Nickel at an interstitial site (Ni_i) in zeta-Ti4N3 was studied in r²SCAN, where its binding energy of one added Ni atom equals -2.18 eV, its volume that one added Ni atom takes up equals 13.4 Å³ and its change of the cell's net moment with one Ni atom added equals 0.00 μB.